Calculated properties

crystal, symmetry, functional, hydrostatic bulk modulus [GPa]
trigonal F6Li2O3Ta2, "P3_121, no. 152", r2SCAN, 47.3